First-principles data

ordered Ga0.25Al0.75N (P-43m), -0.75% biaxial strain in the (001) plane | PET-MAD-S 1.6 (machine-learned potential) | E_strained − E_unstrained: 1.032 meV/atom | avg. in-plane stress (+ = tension): -2.174 GPa
V2O5 (Cmcm) | r2SCAN and r2SCAN+rVV10 | electronic contribution to the dielectric constant: 4.33 | ε_ionic: 8.07 | refractive index n: 2.08 | birefringence Δn: 0.561 | sub-bandgap reflectance: 0.123 | αel: 12.3 Å³ per formula unit; vs experiment: V2O5 (Pmmn): electronic permittivity = 4, refractive index = 2.42
LiNaSeO4 (I-4) | r²SCAN | me* (DOS): 0.65 m0 | NC (300 K): 1.3e+19 cm^-3 | splitting between the lowest and second-lowest conduction bands: 3.66 eV | hole effective mass: 17 m0 | mdh*: 31 m0 | effective density of states for holes at T = 300 K: 4.4e+21 cm^-3
CuNH3Cl(312) surface (I2_13) | r²SCAN | surface formation energy: 0.1 J/m2
chalcopyrite CdSiAs2 (I-42d) | HSE | formation enthalpy: -0.2 eV per atom; vs experiment: formation enthalpy = -74.5 kJ/mol
FeCuAg2F7 (C2/c) | r2SCAN+U | compression modulus: 72 GPa
double perovskite IrNiLa2O6 | r2SCAN+U | magnitude of CQ(Ni): 7.95 MHz | maximum nickel nuclear quadrupole resonance (NQR) frequency: 4.22 MHz
ZnMnZr2 (P4/mmm) | r²SCAN | magnetic ordering (Curie) temperature: 852 K | mean-field estimate of the ordering temperature: 1030 K | asymptotic Curie temperature: 1030 K
RhTi3P2 (P-4m2) | r²SCAN | EFG Vzz (Rh): 5.02 ×10²¹ V/m² | ηQ(Rh): 0.00 | EFG Vzz (P): -1.58 ×10²¹ V/m² | ηQ(P): 0.32
NpFeTlO6 (P-31c) | r2SCAN+U | energy above the convex hull: 54 meV/atom | crystal density: 8.37 g cm⁻³
fluorite CaF2, yttrium dopant on a calcium site complexed with a vacancy on the fluorine sublattice | HSE | spin magnetic moment in the +2 charge state: 0 Bohr magnetons | spin magnetic moment in the +1 charge state: 1 Bohr magnetons | spin magnetic moment in the 0 charge state: 0 Bohr magnetons | spin magnetic moment in the -1 charge state: 1 Bohr magnetons
IrMgLaSr2 (P4/mmm) | r²SCAN | ratio of the two largest principal plasma energies (smaller/larger): 1 | solar absorptivity of a planar surface: 44 % | T_vis (daylight, 10 nm thick film): 35 % | localised surface plasmon Q factor (−ε1/ε2) for 633 nm light: 0.11 | reflectance at 633 nm: 56 % | polarization-dependent reflectance difference (633 nm): 15 points
ZnIrCoNb (F-43m) | r²SCAN | compression modulus: 217 GPa
zircon-type HfSiO4, aluminum dopant on a silicon site complexed with a nitrogen dopant on an oxygen site | r²SCAN (remark: the host may rearrange around Al_Si–N_O(+2)) | (+2/+3) defect level above the top of the valence band: 1.20 eV | (-1/+2) defect level above the top of the valence band: 1.32 eV
LaGa2 (10-12)/germanium (100) stack | r2SCAN+rVV10 | minimum interfacial distance: 2.48 Å | interface dipole Δ: -1.67 eV
B2 AuCd (Pm-3m) | r²SCAN | position of the reflectivity dip: 690 nm | R_min at the reflectivity dip: 75 %
Nb4Ti (I4/m), on the lattice of TiMo4 | r²SCAN | density of states N(E) averaged over approximately EF ± 0.2 eV: 1.342 states/eV per atom
TiNdLiO4 (P4/nmm) | r²SCAN | centre of the most intense infrared absorption band: 319 1/cm | integrated molar absorption coefficient of the strongest IR band: 2385 km/mol | total infrared absorption intensity: 8374 km/mol | highest infrared-active longitudinal optical mode frequency: 883 1/cm
In3Te4 (R-3m), isolated Al solute atom | r2SCAN+rVV10 (remark: it replaces In; with a chemical potential of -0.52 eV for the replaced atom) | solution enthalpy referenced to the pure solute element: -0.52 eV
ordered PtSb0.5As0.5 (P3m1) | r²SCAN | Pt 5d PDOS at EF (states/eV/Pt atom): 0.21 | Sb 5s PDOS at EF (states/eV/Sb atom): 0.040 | Sb 5p PDOS at EF (states/eV/Sb atom): 0.42 | As 4s PDOS at EF (states/eV/As atom): 0.050 | As 4p PDOS at EF (states/eV/As atom): 0.38
Sc2N, (001) film, about 7 Å thick, with Al for the outermost Sc | HSE | electron work function: 3.0 eV
ZnNiSb (F-43m) | r²SCAN | crystal density: 8.03 g cm⁻³ | energy above the convex hull of competing phases: -28 meV/atom | crystal binding energy relative to isolated atoms: 3.13 eV per atom | Fermi-level density of states: 0.36 per eV per atom
Co4NbYB4 (P4/mmm) | r²SCAN | reflectance at a wavelength of 450 nm: 47 % | reflectance at a wavelength of 550 nm: 50 % | reflectance at a wavelength of 633 nm: 54 % | reflectance at a wavelength of 650 nm: 56 %
InZnZrMg (Pmmm) | r²SCAN | ε2^inter(3 eV): 15 | ε2^inter(5 eV): 13